First-principles data

HfH2S (space group P-3m1, no. 164); r2SCAN+rVV10; volume of the conventional unit cell: 95.60 Å³; number of formula units Z: 2; volume per atom: 11.95 Å³
Li2TaSbN4 (space group C2/m, no. 12); GGA-PBE; unit-cell volume: 180.0 Å³; number of formula units Z: 2
TiAuAl (space group I4mm, no. 107); r²SCAN; unit cell volume: 96.98 Å³; number of formula units Z: 2
cubic barium yttrium tantalate; PET-OMat-S (machine-learned potential); cell volume (40 atoms): 620.0 Å³; volume per atom: 15.50 Å³
Cd2AsCl (space group R3m); WC; cell volume (hexagonal axes): 333.9 Å³; number of atoms in the cell: 12
NaBeP (space group P-6m2, no. 187); LDA; volume of the conventional unit cell: 49.57 Å³; number of formula units Z: 1
Mg3In3Ge2 (space group Pm); PET-MAD-S 1.6 (machine-learned potential); unit cell volume: 177.7 Å³; number of atoms in the cell: 8
CuTa3O8 (space group P21/c); HSEsol; unit cell volume (Z = 4): 550.6 Å³; volume per atom: 11.47 Å³
Pd9InPb2 (space group P-3m1); GGA-PBEsol; unit cell volume (12 atoms): 194.2 Å³; volume per atom: 16.19 Å³
MgMnCu2S4 (space group I-42m, no. 121); GGA-PBEsol; conventional cell volume: 294.6 Å³; number of atoms in the cell: 16; volume per atom: 18.42 Å³
SrGaGeH (space group P3m1, no. 156); r2SCANh; unit-cell volume: 76.40 Å³; number of formula units Z: 1; volume per atom: 19.10 Å³
CuNbTe2 (space group P21/m); rev-vdW-DF2; volume of the unit cell (8 atoms): 178.9 Å³
Tl2Hg3S4 (space group C2/c, no. 15); revPBE (remark: it relaxed far from the starting structure); volume of the conventional unit cell: 1383 Å³; number of formula units Z: 4
Li2MgZrO4 (space group I-4m2); r²SCAN; unit cell volume (16 atoms): 158.2 Å³
Th2Cu2Pb (space group Cmmm); r²SCAN; cell volume V: 235.2 Å³; number of formula units Z: 2
CaGaN (space group P42/mmc); PET-OMAD-S (machine-learned potential); volume of the unit cell (6 atoms): 98.78 Å³
Ta8Ge (space group I4/mmm, no. 139); r2SCAN+SOC; volume of the unit cell (18 atoms): 318.7 Å³; volume per atom: 17.71 Å³
RhCo5 (space group P4/mmm); HSE; volume of the conventional unit cell: 71.40 Å³; number of atoms in the cell: 6
AuTi5N4 (space group R-3m); r²SCAN; unit cell volume (hexagonal axes): 330.9 Å³; number of formula units Z: 3
GaAsO3 (space group P-31c); r2SCAN+rVV10; unit-cell volume: 261.2 Å³; number of formula units Z: 4
ordered Hf0.5Ti0.5O2 (space group P4/nbm, no. 125); r²SCAN; unit-cell volume (12 atoms): 123.9 Å³; volume per atom: 10.32 Å³
K2NiF4-type Rb2MgF4 (space group I4/mmm, no. 139); HSE; unit cell volume: 231.3 Å³; number of atoms in the cell: 14
NbPtPd4 (space group Cmmm, no. 65); HSEsol; conventional cell volume: 177.5 Å³; number of atoms in the cell: 12
YSc2N3 (space group Immm, no. 71); PET-MAD-S 1.6 (machine-learned potential); volume of the unit cell (12 atoms): 149.6 Å³
MoCrB2 (space group Amm2, no. 38); r²SCAN; cell volume (8 atoms): 76.00 Å³
2H-stannic sulfide (space group P-3m1, no. 164); vdW-DF2; volume of the conventional unit cell (3 atoms): 77.87 Å³
LiInSi2Se6 (space group Cc, no. 9); r2SCAN+rVV10; unit cell volume (40 atoms): 1051 Å³
diamond-cubic Ge (space group Fd-3m); GGA-PBE; volume of the conventional unit cell (8 atoms): 191.8 Å³; volume per atom: 23.97 Å³
HfZr4N4 (space group I4/m); r²SCAN; unit cell volume: 240.1 Å³; number of formula units Z: 2; volume per atom: 13.34 Å³
Mg4RhPd (space group P4/mmm, no. 123); PET-OMAD-S (machine-learned potential); cell volume V: 102.7 Å³; number of formula units Z: 1
MgHgTe2 (space group P-4m2, no. 115); r2SCAN+rVV10; unit cell volume: 136.6 Å³; number of formula units Z: 1; volume per atom: 34.14 Å³
GaPO4 (space group C2221); vdW-DF2; volume of the conventional unit cell (24 atoms): 349.3 Å³; volume per atom: 14.55 Å³